Calculated properties

formula  space group  case  theory  remark  result  experimental value
3C-SiC  F-43m  -  PBE0  -  Γ-point TO mode frequency 811 cm^-1  zone-centre TO phonon = 796 cm⁻¹ (cubic)
MoIrNi  P21/m  -1.5% biaxial strain in the (001) plane  DFT-HSE06  -  calculated Eg 0.0 eV  -
Tl2TiS4  Pbca  -  r²SCAN+rVV10  -  ΔHf -0.9 eV per atom  -
EuPtGe3  I4mm  +0.75% shear strain between [100] and [001]  DFT-PBEsol  -  DOS near EF (about ±0.2 eV) 0.787 states/eV per atom; spin polarization near the Fermi level 59.07 %; largest atomic spin magnetic moment 6.517 μ_B; elastic strain energy 0.132 meV atom⁻¹; shearing stress 0.279 GPa  -
β-(AlxGa1−x)2O3 (x = 0.375)/β-AlInxGa1−xO3 (x = 0.25) interface, coherently strained to (010)-oriented β-Al0.75Ga1.25O3  -  -  a dielectric-dependent hybrid + SOC  -  CBM of β-AlIn0.25Ga0.75O3 relative to β-Al0.75Ga1.25O3 -0.194 eV; calculated Eg(β-Al0.75Ga1.25O3) 5.973 eV; calculated Eg(β-AlIn0.25Ga0.75O3) 5.870 eV  -
Al2W3O12  Pbcn  -  r²SCAN+D3  D3 may have made this false  ΔHf -2.6 eV per atom  -
MgZn2Te3  Imm2  -  PET-MAD-S 1.6 (machine-learned potential)  -  isotropic shear modulus μ (Hill approximation) 18.67 GPa; Hill Young's modulus EH 48.84 GPa; ν_VRH 0.308; polycrystalline longitudinal elastic wave velocity vl 3.694 km/s; aggregate shear-wave velocity VS 1.944 km/s; Debye temperature from elastic constants 208.0 K  -
Co2NbIn  Fm-3m  -  DFT-r2SCAN  -  shear modulus of elasticity 92 GPa; Young's modulus 237 GPa  -